CaZnSbF [P4/nmm, No. 129], (101) facet, terminated by Sb over ZnF, from the bulk band edges by HSE => surface ionization energy 4.57 eV
Y₃Au₃Sb₄ [I4̄3d, No. 220], (211) facet, terminated by Au over Sb, from the bulk band edges by r²SCAN => surface ionization energy 5.18 eV
alpha-LaB₃O₆, (010) facet, terminated by 2 B over 2 O, from the bulk band edges by r²SCAN => surface ionization energy 7.37 eV
W3MoS8 [P-6m2], (0001) surface, ending in S over W, S, S, W, S, S and W, from the bulk band edges by HSE => surface ionization energy 5.50 eV
VS [P6₃/mmc, No. 194], (213̄0) facet, terminated by S over 2 V, S and S, from the bulk band edges by HSE => surface ionization energy 5.50 eV
Hf(CN2)2 [Pbcn], (001) surface by r²SCAN => surface ionization energy 6.30 eV
MgTl2SiTe4 [I-42m], (100) surface, 8.3 Å film by r²SCAN+SOC => surface ionization energy 5.60 eV
BaSrNb₄O₁₂ [P4/mmm, No. 123], (001) facet, terminated by half a layer of SrO₂ over Nb₂O₄, from the bulk band edges by r²SCAN => surface ionization energy 5.93 eV
Ga₄SnSb₂Se [I4̄2m, No. 121], (101) facet, terminated by Sb over Ga and Sn, from the bulk band edges by HSE => surface ionization energy 4.81 eV
Cu₂ScO₄ [C2/c, No. 15], (111) facet, terminated by half a layer of Cu over 2 O, from the bulk band edges by r²SCAN => surface ionization energy 5.51 eV
CuH [P63mc], (11-20) surface, ending in CuH over CuH, from the bulk band edges by r²SCAN => surface ionization energy 4.52 eV
Ag₅SiO₄ [Pnnm, No. 58], (010) facet, terminated by O over 2 O, from the bulk band edges by r²SCAN => surface ionization energy 5.89 eV